Calculated properties

Within DFT (r2SCAN), Ti2Co3Ir3 [Pmmm] is found to have a maximum local spin magnetic moment μ_spin within a sphere of 1.60 μB.
Within DFT (r2SCAN), Hf3Co2NiGa3 [P-62m] is found to have a maximum local spin magnetic moment μ_spin within a sphere of 0.89 μB, a mean spin-splitting energy over the uppermost 1 eV of the occupied bands of 0.010 eV, an average spin splitting within 1 eV above the conduction band minimum of 0.007 eV, a maximum spin polarisation of the current of 0.0 % and a min E(other magnetic orders) − min E(altermagnetic orders) of 6.2 meV per magnetic atom.
V5Rh4Pd [P4/mmm] was studied in DFT (r2SCAN), where its maximum local spin magnetic moment μ_spin within a sphere equals 0.93 μB.
Ru2CrSb [Fm-3m] was studied in DFT (r2SCAN), where its maximum local spin magnetic moment μ_spin within a sphere equals 3.03 μB.
Ti2MoS4 [C2/m] was studied in DFT (r2SCAN), where its maximum local spin magnetic moment μ_spin within a sphere equals 1.31 μB.
Within DFT (r2SCAN), Sc6Zr2Ti [P4_2/mnm] is found to have a maximum local spin magnetic moment μ_spin within a sphere of 1.05 μB, a mean spin-splitting energy over the uppermost 1 eV of the occupied bands of 0.022 eV, an average spin splitting within 1 eV above the conduction band minimum of 0.024 eV, a maximum spin polarisation of the current of 24 % and a min E(other magnetic orders) − min E(altermagnetic orders) of 7.4 meV per magnetic atom.
CaMn3Cl8 [R-3m] was studied in r2SCAN+U+rVV10, where its maximum local spin magnetic moment μ_spin within a sphere equals 4.51 μB.
Within DFT (r2SCAN), EuIrSiN [P4/nmm] is found to have a maximum local spin magnetic moment μ_spin within a sphere of 6.47 μB.
CsIn2WF8 [P-1] was studied in r2SCAN+U, where its maximum local spin magnetic moment μ_spin within a sphere equals 0.91 μB.
Rb4RhO4 [I4/m] was studied in DFT (r2SCAN), where its maximum local spin magnetic moment μ_spin within a sphere equals 1.34 μB.
FeV4S8 [P6_3/mmc] was studied in DFT (r2SCAN), where its maximum local spin magnetic moment μ_spin within a sphere equals 3.18 μB and its min E(other magnetic orders) − min E(altermagnetic orders) equals -58 meV per magnetic atom.
Within r2SCAN+U, PbMn(PO4)2 [C2/m] is found to have a maximum local spin magnetic moment μ_spin within a sphere of 2.54 μB.
Y4FeBi [C2/c] was studied in DFT (r2SCAN), where its maximum local spin magnetic moment μ_spin within a sphere equals 2.54 μB.
Within r2SCAN+U, CuNiGaF6 [P-31c] is found to have a maximum local spin magnetic moment μ_spin within a sphere of 1.73 μB.
Within r2SCAN+U, CoSbAsO6 [P-31c] is found to have a maximum local spin magnetic moment μ_spin within a sphere of 2.68 μB, a mean spin-splitting energy over the uppermost 1 eV of the occupied bands of 0.015 eV, an average spin splitting within 1 eV above the conduction band minimum of 0.003 eV and a min E(other magnetic orders) − min E(altermagnetic orders) of 1.9 meV per magnetic atom.
Within DFT (r2SCAN), Mn3Co [Immm] is found to have a maximum local spin magnetic moment μ_spin within a sphere of 3.49 μB.
Within DFT (r2SCAN), Mn3Pt12Sb [P4/mmm] is found to have a maximum local spin magnetic moment μ_spin within a sphere of 4.12 μB.
SrFeO2Br [C2/m] was studied in r2SCAN+U, where its maximum local spin magnetic moment μ_spin within a sphere equals 3.82 μB.
Within DFT (r2SCAN), Mn2Zn6Ga [Fmmm] is found to have a maximum local spin magnetic moment μ_spin within a sphere of 3.57 μB.
CrZn7 [Fm-3m] was studied in DFT (r2SCAN), where its maximum local spin magnetic moment μ_spin within a sphere equals 3.15 μB.
Fe5Si3 [Cmmm] was studied in DFT (r2SCAN), where its maximum local spin magnetic moment μ_spin within a sphere equals 2.87 μB. When Fe5Si3 (D8_8 (Mn5Si3 type), P63/mcm) is measured, the ordered moment is 1.55 μB (for Fe, 0 K, 6g site).
Ti10CuSn6 [P-31m] was studied in DFT (r2SCAN), where its maximum local spin magnetic moment μ_spin within a sphere equals 0.64 μB and its min E(other magnetic orders) − min E(altermagnetic orders) equals -8.6 meV per magnetic atom.